Simulation summary

| Formula | Symmetry | Theory | Remark | Result |
|---|---|---|---|---|
| FeCo2Pt | Pmmm | MACE-MPA-0 (machine-learned potential) | - | unit-cell volume (4 atoms) 50.39 Å³ |
| Ca1 P2 Pd2 | Fmmm | DFT (PBEsol) | - | unit-cell volume 326.1 Å³; number of formula units Z 4 |
| Sn3GeSe4 | Cmc21 | rev-vdW-DF2 | - | unit-cell volume 846.3 Å³; number of formula units Z 4; volume per atom 26.45 Å³ |
| Co2 Mn3 | C2/c | DFT (PBEsol) | - | unit-cell volume (20 atoms) 201.5 Å³; volume per atom 10.08 Å³ |
| K1 P3 Si2 | C2/c | r²SCAN0 | - | unit-cell volume (96 atoms) 2155 Å³ |
| Au3 Sn1 | I4/mmm | DFT (r2SCAN) | - | unit-cell volume (Z = 2) 152.7 Å³ |
| B20 MnSi | P213 | DFT (PBEsol) | - | unit-cell volume 89.38 Å³; number of atoms in the cell 8 |
| Ca1 O1 Pd1 S1 | Pmmm | DFT (PBE) | - | unit-cell volume 71.13 Å³; number of atoms in the cell 4; volume per atom 17.78 Å³ |
| In7 Te10 | R32 | PET-OMat-S (machine-learned potential) | - | unit-cell volume (hexagonal axes) 3993 Å³; number of atoms in the cell 102 |
| Ag2 Ir1 Mn3 | Pm | DFT (r2SCAN) | - | unit-cell volume 93.48 Å³; number of atoms in the cell 6 |
| C1 Hf1 Ti1 | Pmn21 | HSE03 | - | unit-cell volume (6 atoms) 88.05 Å³ |
| Au1 Cu2 Pd2 | C2/m | BEEF-vdW | - | unit-cell volume 150.5 Å³; number of formula units Z 2 |
| Ac2 Ge1 O6 Zn1 | Fm-3m | DFT (r2SCAN) | - | unit-cell volume 494.4 Å³; number of formula units Z 4; volume per atom 12.36 Å³ |
| Rh2 Ta1 Zn1 | I4/mmm | DFT (r2SCAN) | - | unit-cell volume (8 atoms) 116.7 Å³; volume per atom 14.59 Å³ |
| C3 Hf3 N1 Ti1 | Pm-3m | DFT (r2SCAN) | - | unit-cell volume (Z = 1) 93.76 Å³ |
| Ge3 S1 Se1 Te1 | P3m1 | DFT-LDA | - | unit-cell volume 129.9 Å³; number of atoms in the cell 6 |
| Bi4 La1 Lu3 O4 S8 | I4mm | r²SCAN+D3(BJ) | - | unit-cell volume (40 atoms) 851.1 Å³ |
| Al4 Ga1 In7 N12 | P3m1 | DFT (PBEsol) | - | unit-cell volume (24 atoms) 321.2 Å³; volume per atom 13.38 Å³ |
| Ge2 Ni3 Ru1 Si2 | Pm | DFT (PBE) | - | unit-cell volume (8 atoms) 107.5 Å³; volume per atom 13.43 Å³ |
| Ga1 In3 N4 | P-43m | PET-OMAD-S (machine-learned potential) | - | unit-cell volume (8 atoms) 115.2 Å³ |
| Ti3Mn2Fe | P4/mmm | GAM | doubtful | unit-cell volume 86.20 Å³; number of atoms in the cell 6 |
| Ag1 Cl1 K6 O2 | P4/mmm | hybrid DFT (HSE06) | - | unit-cell volume (10 atoms) 290.0 Å³ |
| As1 K1 O8 V2 | C2/m | DFT (r2SCAN) | - | unit-cell volume 351.1 Å³; number of formula units Z 2 |
| Co2 Mn1 Zn4 | R-3m | DFT (PBEsol) | - | unit-cell volume (hexagonal axes) 254.9 Å³; number of atoms in the cell 21 |
| Al4 As1 In2 P5 | Cm | r²SCAN+rVV10 | - | unit-cell volume 535.4 Å³; number of formula units Z 2 |
| Ge1 Pd1 Ta1 | P-6m2 | PET-OMat-S (machine-learned potential) | - | unit-cell volume (3 atoms) 48.20 Å³ |
| Cd4Hg6TeS3Se6 | Pm | DFT (PBEsol) | - | unit-cell volume 563.2 Å³; number of atoms in the cell 20 |
| Na1 O12 Sr9 Tl5 | P31m | r²SCAN+rVV10 | - | unit-cell volume 504.6 Å³; number of atoms in the cell 27; volume per atom 18.69 Å³ |
| H4 K4 S3 Te1 | P1 | DFT (r2SCAN) | - | unit-cell volume 282.1 Å³; number of atoms in the cell 12 |
| Zr3TaN4 | P-6m2 | DFT (r2SCAN) | - | unit-cell volume 93.20 Å³; number of formula units Z 1 |
| magnesium plumbide | Fm-3m | AM05 | - | unit-cell volume (12 atoms) 321.5 Å³; volume per atom 26.79 Å³ |
| Pt2 Rh1 Ru3 | P3m1 | DFT (PBEsol) | - | unit-cell volume (6 atoms) 83.79 Å³ |